Calculated properties

With HSE06 + spin-orbit coupling, we obtain for positive charge carriers (holes) in BaSb [P-62m] a maximum S²σ/τ at room temperature of 3.0 ×10¹⁰ W/(m K² s), a maximum S²σ/τ at 600 K of 7.5 ×10¹⁰ W/(m K² s) and a maximum S²σ/τ at 900 K of 12 ×10¹⁰ W/(m K² s).